r²SCAN shifted to the HSE06 gap + spin-orbit coupling gives Na2Pb3HfS6 (C2/m) a refractive index extrapolated to infinite wavelength of 2.88, an ε_∞ of 8.27, a RI at 589 nm of 3.34, an optical birefringence (λ → ∞) of 0.238, a birefringence (λ = 589 nm) of 0.406 and a direct absorption onset at α = 1 μm⁻¹ of 2.12 eV. r²SCAN+rVV10, against HSE06's band edges predicts that Co on In's site in In2SbAs (P-4m2) has a defect acceptor level above the valence band edge of 0.10 eV and a deepest defect transition level, from the nearer of the VBM and CBM of 0.04 eV. r²SCAN + spin-orbit coupling gives Ni14TaMg (P4/mmm, no. 123) a hardness parameter κ of 1.18, a BH_max limit of 43 kJ/m³ and a magnetization due to electron spin of 0.47 T. r²SCAN+rVV10 predicts that Al2Sr2BaP4 (C2/m, no. 12) has a 46 component of the elastic stiffness tensor in Voigt notation of 1.1 GPa. r²SCAN predicts that the (0 0 1) facet of In2SrAs2 (P2/m, no. 10) has a γ_surf of 0.45 J m⁻². r²SCAN gives Zr3O (R32, no. 155) (at T = 300 K) a cubic anharmonic force as a percentage of the harmonic force at classical thermal displacements of 14, a 100 × τ_4ph⁻¹/τ_total⁻¹ for heat-carrying modes of 3 and a 100 × κ_C/(κ_P + κ_C) of 2. r²SCAN predicts that the (1 1 0) facet of distrontium germanide (Sr2Ge) (Fm-3m, no. 225) has a γ_surf of 0.59 J m⁻². DD-RSH-CAM predicts that O vacancy in SrLu2O4 (Pnma) (site 4c at 0.48 0.25 0.28) (remark: further charges may be stable) has a (2+/1+) defect level above the top of the valence band of 3.72 eV, a (2+/1+) defect level below the bottom of the conduction band of 3.06 eV, a (1+/0) defect level above the top of the valence band of 4.94 eV and a (1+/0) defect level below the bottom of the conduction band of 1.83 eV. r²SCAN gives GaNi6Y12 (Im-3, no. 204) an electron count per formula unit in the interstitial region of 1.37. r²SCAN predicts that CoNbSi (Pnma, no. 62) has a 4d-projected electron count per Nb site in the occupied bands of 4.4, a centroid of the occupied Nb 4d PDOS (E_F = 0) of -2.79 eV, a 3d-projected electron count per Co site in the occupied bands of 8.0, a centroid of the occupied Co 3d PDOS (E_F = 0) of -2.08 eV, a 3p-projected electron count per Si site in the occupied bands of 3.0 and a centroid of the occupied Si 3p PDOS (E_F = 0) of -3.96 eV. r²SCAN predicts that Y3Ba3NaSi6O20 (Ama2, no. 40) has a 44 component of the elastic stiffness tensor in Voigt notation of 40.4 GPa, a 55 component of the elastic stiffness tensor in Voigt notation of 46.5 GPa and a 66 component of the elastic stiffness tensor in Voigt notation of 52.1 GPa. WC gives GaNaAs (C2/m, no. 12) (under biaxial strain of -3% in the (001) plane) a frequency of the lowest Γ-point optical mode (negative values denote imaginary frequencies) of 71.06 cm⁻¹.